With r²SCAN, we obtain for Cs2PbF6 in P-3m1 a unit cell volume of 179.0 Å³ and a number of formula units Z of 1.
Calculations on rutile HfO2 in P42/mnm with r²SCAN yield a unit cell volume (Z = 2) of 75.36 Å³.
With r²SCAN, we obtain for monoclinic Hf3 N5 Ti1 in C2/m a unit cell volume (Z = 4) of 435.6 Å³.
With r²SCAN, we obtain for monoclinic Fe2 Ge1 Mn2 N5 in C2 a unit cell volume of 224.4 Å³ and a number of formula units Z of 2.
Calculations on cubic BaZrO3 in Pm-3m with HSE06 yield a unit cell volume of 73.72 Å³ and a number of atoms in the cell of 5.
Calculations on Ti2ZrMoSe3S5 in Cm with r2SCAN+rVV10 yield a unit cell volume (Z = 2) of 507.1 Å³.
Calculations on Ni(IO3)2 in Pa-3 with r2SCAN+U yield a unit cell volume of 564.8 Å³, a number of atoms in the cell of 36 and a volume per atom of 15.69 Å³.
Calculations on tetragonal Co1 Hg3 Ti4 in P4/mmm with PET-OMat-S (machine-learned potential) (remark: doubtful: it relaxed to a cell whose proportions differ from the given one's by over 8%) yield a unit cell volume (Z = 1) of 139.4 Å³ and a volume per atom of 17.43 Å³.